DFT results

molybdenum-tantalum-titanium glass (52 at.% Mo, 26 at.% Ta and 22 at.% Ti) by DFT (r2SCAN) (remark: a learned potential made the glass; some cells are partly ordered; not converged) → Seebeck coefficient at 300 K 2.1 μV/K
amorphous tungsten-silicon-phosphorus (55 at.% W, 21 at.% Si and 24 at.% P) by DFT (r2SCAN) (remark: a learned potential made the glass; not converged) → Seebeck coefficient at 300 K 4.1 μV/K